r²SCAN predicts that Y4Pt5Cu in C2/m has a mean Bader charge (Y) of 1.77 e, a mean Bader charge (Pt) of -1.43 e and a mean Bader charge (Cu) of 0.04 e.
r²SCAN predicts that RbBeF3 in P212121 has a mean Bader charge (Rb) of 0.92 e, a mean Bader charge (Be) of 1.78 e and a mean Bader charge (F) of -0.90 e.
r2SCAN+rVV10 gives KAu2SbS4 in I222 a mean Bader charge (K) of 0.86 e, a mean Bader charge (Au) of 0.12 e, a mean Bader charge (Sb) of 1.59 e and a mean Bader charge (S) of -0.67 e.
r²SCAN predicts that Fr2HgF6 in Fm-3m has a mean Bader charge (Fr) of 0.96 e, a mean Bader charge (Hg) of 1.76 e and a mean Bader charge (F) of -0.61 e.
r2SCAN+rVV10 gives C30H22Co2N4O10 in P-1 a mean Bader charge (N) of -1.33 e, a mean Bader charge (H) of 0.20 e, a mean Bader charge (Co) of 1.40 e, a mean Bader charge (C) of 0.36 e and a mean Bader charge (O) of -1.27 e.
r²SCAN gives the lanthanum yttrium gold silicide LaYAuSi3 in Fmmm a mean Bader charge (La) of 1.44 e, a mean Bader charge (Y) of 1.74 e, a mean Bader charge (Au) of -1.77 e and a mean Bader charge (Si) of -0.47 e.
r2SCAN+rVV10 predicts that Br4 Ge1 Li2 in Fdd2 has a mean Bader charge (Li) of 0.91 e, a mean Bader charge (Ge) of 1.00 e and a mean Bader charge (Br) of -0.71 e.
r²SCAN predicts that ScCoSn3 intermetallic in Cmmm has a mean Bader charge (Sc) of 1.54 e, a mean Bader charge (Co) of -0.75 e and a mean Bader charge (Sn) of -0.26 e.
r2SCAN+U predicts that the barium plutonium oxide Ba3PuO6 in P21/c has a mean Bader charge (Ba) of 1.58 e, a mean Bader charge (Pu) of 2.64 e and a mean Bader charge (O) of -1.23 e.
r²SCAN gives Zr13Bi3 in Amm2 a mean Bader charge (Zr) of 0.34 e and a mean Bader charge (Bi) of -1.39 e.
r²SCAN gives the zirconium thallium sulfide Zr3TlS in Cmcm a mean Bader charge (Zr) of 1.17 e, a mean Bader charge (Tl) of -1.66 e and a mean Bader charge (S) of -1.86 e.
r²SCAN predicts that CaRu2GaC in Cmcm has a mean Bader charge (Ca) of 1.44 e, a mean Bader charge (Ru) of -0.27 e, a mean Bader charge (Ga) of 0.04 e and a mean Bader charge (C) of -0.94 e.
r²SCAN gives ZrTi2Co intermetallic in Cmcm a mean Bader charge (Zr) of 0.88 e, a mean Bader charge (Ti) of 0.73 e and a mean Bader charge (Co) of -2.34 e.
r2SCAN+rVV10 gives C7H6K3N3O4PbS3 in P21/m a mean Bader charge (K) of 0.88 e, a mean Bader charge (Pb) of 1.38 e, a mean Bader charge (C) of 0.68 e, a mean Bader charge (O) of -1.29 e, a mean Bader charge (N) of -1.43 e and a mean Bader charge (H) of 0.06 e.
r²SCAN predicts that ZrTiAgAu intermetallic in P4mm has a mean Bader charge (Zr) of 1.03 e, a mean Bader charge (Ti) of 0.78 e, a mean Bader charge (Ag) of -0.66 e and a mean Bader charge (Au) of -1.16 e.
r2SCAN+rVV10 gives C16H14N2O in P21/m a mean Bader charge (C) of 0.19 e, a mean Bader charge (H) of 0.06 e, a mean Bader charge (O) of -1.21 e and a mean Bader charge (N) of -1.29 e.
r2SCAN+rVV10 gives the yttrium zinc antimonide YZn3Sb3 in P63/mmc a mean Bader charge (Y) of 1.74 e, a mean Bader charge (Zn) of 0.37 e and a mean Bader charge (Sb) of -0.95 e.
r²SCAN predicts that FeNi3Pt12 intermetallic in P4/mmm has a mean Bader charge (Fe) of 1.06 e, a mean Bader charge (Ni) of 0.54 e and a mean Bader charge (Pt) of -0.22 e.
r²SCAN predicts that the magnesium copper silicide Mg2CuSi in Amm2 has a mean Bader charge (Mg) of 1.55 e, a mean Bader charge (Cu) of -1.45 e and a mean Bader charge (Si) of -1.65 e.
r²SCAN gives As4 Hf1 Ni2 Pd2 Zr2 in Pm a mean Bader charge (Hf) of 1.77 e, a mean Bader charge (Zr) of 1.61 e, a mean Bader charge (Ni) of -0.17 e, a mean Bader charge (Pd) of -0.46 e and a mean Bader charge (As) of -0.93 e.
r²SCAN predicts that the copper magnesium oxide Cu2MgO4 in I41/a has a mean Bader charge (Cu) of 1.25 e, a mean Bader charge (Mg) of 1.78 e and a mean Bader charge (O) of -1.07 e.
r2SCAN+rVV10 gives the lead oxide PbO in Aem2 a mean Bader charge (Pb) of 1.24 e and a mean Bader charge (O) of -1.24 e.
r2SCAN+rVV10 predicts that HgCdSe2 in Pmn21 has a mean Bader charge (Hg) of 0.44 e, a mean Bader charge (Cd) of 0.81 e and a mean Bader charge (Se) of -0.63 e.
r²SCAN predicts that Cs2ThF6 in Immm has a mean Bader charge (Cs) of 0.93 e, a mean Bader charge (Th) of 3.01 e and a mean Bader charge (F) of -0.81 e.